Computed values

HSE06 hybrid DFT gives sulfur incorporated on the oxygen sublattice paired with carbon incorporated on the oxygen sublattice (S_O–C_O) in α-quartz O2Si (remark: C_O–S_O(-2) has rearranged away from the named sites; shallow levels aren't counted) a lowest charge at which the defect is stable of -2 e. r2SCAN+D4 gives the (001) surface plane of I2SbScTe2 (C2/m) a surface energy γ of 0.10 J/m2. r2SCAN meta-GGA gives B2O5Zn2 (P-1) a C11 of 172 GPa, a C12 of 106 GPa, a C13 of 96.4 GPa, a C22 of 217 GPa, a C23 of 143 GPa and a C33 of 270 GPa. HSE06 hybrid DFT predicts that AlBInP3 (Imm2) has a theoretical energy band gap of 1.27 eV. DFT (PBEsol) gives Pb2MgSnSe4 (lead magnesium tin selenide) (P2/m) (fixed Pb2CdSnSe4 cell) a softest optical mode frequency at q = 0 (negative if unstable) of 37.27 cm-1. r2SCAN meta-GGA predicts that Zr2TiC3 (zirconium titanium carbide) (P-3m1) has a Zr-site V_zz of 0.41 ×10²¹ V/m², a quadrupole asymmetry parameter for zirconium of 0.00, a modulus of the zirconium nuclear quadrupole coupling e²Qq/h of 1.72 MHz, a highest Zr NQR frequency of 0.517 MHz, a Ti-site V_zz of -0.39 ×10²¹ V/m² and a quadrupole asymmetry parameter for titanium of 0.00. r2SCAN meta-GGA predicts that LaPd4Si12 (lanthanum palladium silicide) (Im-3) has an orbital-resolved DOS at E_F for La 5d (eV⁻¹ per La atom) of 0.33, an orbital-resolved DOS at E_F for La 4f (eV⁻¹ per La atom) of 0.19, an orbital-resolved DOS at E_F for Pd 4d (eV⁻¹ per Pd atom) of 0.096 and an orbital-resolved DOS at E_F for Si 3p (eV⁻¹ per Si atom) of 0.56. DFT (PBEsol) predicts that Li2CaMgCl6 (lithium calcium magnesium chloride) (R3) has an effective mass of electrons of 0.42 m0.